First-principles data

r2SCAN predicts that the (211) surface of AgGaSi2As4 (I-4) has a γ_surf of 0.7 J/m².
DD-PBE0 predicts that a Fe_Mn center in cubic perovskite cesium manganese chloride (1/8 substitution) has a calculated HOMO-LUMO gap of 4.779 eV, a total spin moment ms of the cell of 1 μB and a highest spin magnetic moment among all atomic sites of 4.530 μB.
HSE06+SOC gives electron transport in Cs2Se3 (Cmc21) a largest ratio of power factor to scattering time at 300 K of 5.7 ×10¹⁰ W/(m K² s), a largest ratio of power factor to scattering time at 600 K of 15 ×10¹⁰ W/(m K² s) and a largest ratio of power factor to scattering time at 900 K of 24 ×10¹⁰ W/(m K² s).
r2SCAN predicts that BiRuO4(11-1) (C2/c) (outermost layer O, subsurface half a layer of Bi and O) has a change in distance of the outermost O atoms from the slab midplane on relaxation of -0.07 angstrom.
r2SCAN gives NbRuPt (Cmcm) a λ_dip (reflectance) of 460 nm and a R at the reflectance dip of 58 %.
AM05 gives Au8Ag3In2(110) (Cmmm) (slab thickness = 21.0 Å) a work function φ of 4.4 eV.
r2SCAN gives MgLa2GeO6 (R-3) ([11-20] axis strained uniaxially by +3%) a static dielectric constant κ of 26.
r2SCAN shifted to the HSE06 gap gives K2RaAm2O7 (I4/mmm) a direct absorption onset at α = 1 μm⁻¹ of 2.90 eV, a calculated absorption edge offset above Eg of 0.03 eV, a direct absorption onset at α = 10 μm⁻¹ of 3.95 eV, a 589 nm absorption coefficient due to k-conserving transitions of 0.00 per μm and an ideal solar conversion efficiency of a 0.5 micron thick PV cell without phonon-assisted absorption of 5.3 %.
strained cells' stresses (r2SCAN+rVV10) gives KNaAl2Sb8 (Pmn21) (temperature: 600, bands: hse06, carriers: electrons, doping: 19) a P-wave modulus M as provided to AMSET of 49 GPa.
r2SCAN gives Ta3O7F (Cmmm) a ratio of bulk to shear moduli (K/G) of 1.99, a longitudinal sound velocity vL of 7.11 km s⁻¹, a shear wave velocity of 3.90 km s⁻¹, an average acoustic velocity of 4.35 km s⁻¹, a Debye temperature of 564 K and a minimum lattice thermal conductivity of 1.6 W/m·K.
an independent-particle absorption spectrum (r2SCAN, shifted to HSE06's gap) gives InS (P3m1) a calculated energy of the absorption threshold above the fundamental gap of 1.18 eV, a refractive-index anisotropy at 589 nm of 0.079 and an index of refraction at 589 nm of 3.37.
r2SCAN+U predicts that ScSnMoO6 (P42nm) has a root mean square atomic displacement (Sc, ∥ c, 298 K) of 0.061 angstrom, a root-mean-square displacement of scandium perpendicular to the c axis at 298 K of 0.070 angstrom, a root mean square atomic displacement (Sn, ∥ c, 298 K) of 0.053 angstrom, a root-mean-square displacement of tin perpendicular to the c axis at 298 K of 0.059 angstrom, a root mean square atomic displacement (Mo, ∥ c, 298 K) of 0.052 angstrom and a root-mean-square displacement of molybdenum perpendicular to the c axis at 298 K of 0.056 angstrom.
the Bethe-Salpeter equation for an X-ray absorption spectrum (on r2SCAN's bands) gives IrV3O9 (C2/c) (remark: at one of O's 5 sites) a σ_abs at the first O K-edge XAS peak (BSE) of 2.14 Mb.
r2SCAN gives ordered W0.25Mo0.75Cr (Pmmm) (remark: metallic, and in good metals electrons carry most of the heat) a ratio of bulk to shear moduli (K/G) of 1.94, a longitudinal sound velocity vL of 6.29 km s⁻¹, a shear wave velocity of 3.48 km s⁻¹, an average acoustic velocity of 3.87 km s⁻¹, a Debye temperature of 482 K and a minimum lattice thermal conductivity of 1.3 W/m·K.
r2SCAN+rVV10 predicts that ordered Bi2Te1.5S1.5 (R3m) has a dNN(Bi–S) of 2.77 angstrom and a dNN(Bi–Te) of 3.01 angstrom.
r2SCAN gives SrZn2Cl2F4 (Cm) a calculated bandgap energy of 5.1 eV.
r2SCAN predicts that LaY2Au2Zn2Si4 (Immm) has a L* (CIELAB colour) of 75, an a* of 1, a b* (CIELAB color) of 0.00 and a C* (CIELAB color) of 1.
r2SCAN+rVV10 gives a NiSb2(010)/Cu(100) junction, fit 2 an interfacial work of separation of 1.95 J/m², a shortest nearest-neighbour distance across the interface of 2.52 angstrom and a ΔΦ (NiSb2 relative to Cu) of 0.272 eV.
r2SCAN predicts that Mg2Mo3O8 (P63mc) has an energy above the convex hull of 0.0 meV atom⁻¹, an atomisation energy per atom of 5.74 eV per atom and a calculated density of 5.42 g/cm^3.
r2SCAN gives Ba2SrGe12O27 (C2) a C11 of 152 GPa, a C12 of 68.9 GPa, a C13 of 65.8 GPa, a C22 of 153 GPa, a C23 of 64.2 GPa and a C33 of 191 GPa.
r2SCAN gives Sc2Mg (C2/m) an electronic DOS at the Fermi energy of 0.80 per eV per atom.
r2SCAN+rVV10 gives SrZnAsBr (R-3m) a ΔE(VB1–VB2) of 0.00 eV.
r2SCAN predicts that YCoFeGe2 (I-4m2) has a heat of formation of -0.5 eV per atom.
r2SCAN+U shifted to the HSE06 gap gives FeNpO4 (P21/c) a calculated absorption edge offset above Eg of 0.06 eV, a direct absorption onset at α = 10 μm⁻¹ of 2.39 eV, a 589 nm absorption coefficient due to k-conserving transitions of 2.9 per μm and an ideal solar conversion efficiency of a 0.5 micron thick PV cell without phonon-assisted absorption of 31.5 %.
HSE06 predicts that C6H16Br4CuN2 (P-1) has a calculated minimum direct band gap of 2.17 eV.
r2SCAN+rVV10 predicts that a Rb2Se(111)/Li2Se(111) junction has an interfacial work of separation of 0.298 J/m², a shortest nearest-neighbour distance across the interface of 2.52 angstrom and a dipole-induced potential shift at the interface of -1.15 eV.
PBEsol gives RhNiCu (P4mm) a N(E) within ~0.2 eV of EF of 1.364 states/eV per atom, a spin polarization near EF of -20.61 %, an isotropic shear modulus μ (Hill approximation) of 81.93 GPa, an E_Hill of 218.5 GPa, a C11 of 331.7 GPa and a C12 of 150.1 GPa.
r2SCAN gives Y4ZnGa3(010) (Imm2) (slab thickness = 8.6 Å) a work function φ of 3.3 eV.
r2SCAN predicts that BaBi2O6 (P-31m) (at 300 K) has a phononic part of the thermal conductivity of 4.2 W/m·K, an isotopically pure lattice thermal conductivity of 4.2 W/m·K, a κph with boundary scattering for 100 nm grains of 3.0 W/m·K, a lattice contribution to the thermal diffusivity of 2.2 mm²/s, a heat capacity at constant volume (Cv) of 1.92 MJ/(m³ K) and a heat-capacity-weighted anharmonic linewidth-to-frequency ratio in percent of 1.5.
r2SCAN gives the (0001) surface of ZrCl (zirconium monochloride) (R-3m) a ΔE_OOH* (r2SCAN) of 5.353 eV.
r2SCAN+rVV10 gives BeCdSn2As4 (I-4) (at 300 K) a median heat-carrier MFP of 190 nm, a median group speed of heat-conducting phonon modes of 2.0 km s⁻¹ and a median relaxation time τ of the heat carriers of 79 ps.
r2SCAN shifted to the HSE06 gap gives Tl2Pb2O3 (C2/c) a calculated absorption edge offset above Eg of 0.49 eV, a direct absorption onset at α = 10 μm⁻¹ of 2.71 eV, a 589 nm absorption coefficient due to k-conserving transitions of 0.00 per μm and an ideal solar conversion efficiency of a 0.5 micron thick PV cell without phonon-assisted absorption of 12.5 %.